First-principles data

sodium yttrium iridium hydride NaYIrH6 [F-43m, #216] by r2SCAN => crystallographic density Dx 5.85 g/cm3, signed distance to the hull of all other phases (positive above) 21 meV atom⁻¹, E_coh 3.47 eV atom⁻¹, DOS at EF 0.15 per eV per atom
a-Si13.8Y13.4Al10.1O62.8 by a learned potential => dens. 3.573 g/cm3, number of atoms per unit volume 75.36 atoms/nm³, cation coordination number (average) 5.026
GdIn3O6 [P21/c] by r2SCAN => crystallographic density Dx 7.53 g/cm3, signed distance to the hull of all other phases (positive above) 31 meV atom⁻¹, E_coh 5.12 eV atom⁻¹
zirconium iridium oxide Zr15IrO32 [P1, #1] by r2SCAN => crystallographic density Dx 6.09 g/cm3, signed distance to the hull of all other phases (positive above) 37 meV atom⁻¹, E_coh 7.35 eV atom⁻¹
CdGe5Te6 [P3m1, #156] by r2SCAN+D4 => crystallographic density Dx 6.10 g/cm3, signed distance to the hull of all other phases (positive above) 65 meV atom⁻¹
ZnNbF6 [Pmn21] by r2SCAN => crystallographic density Dx 4.74 g/cm3, signed distance to the hull of all other phases (positive above) 41 meV atom⁻¹, E_coh 4.62 eV atom⁻¹
amorphous 80SiO2-14SrO-6TiO2 (mol%) by a learned potential => dens. 2.573 g/cm3, number of atoms per unit volume 65.787 atoms/nm³, cation coordination number (average) 4.410
LiMgPO4 [R3] by r2SCAN => crystallographic density Dx 2.55 g/cm3, signed distance to the hull of all other phases (positive above) 36 meV atom⁻¹, E_coh 5.31 eV atom⁻¹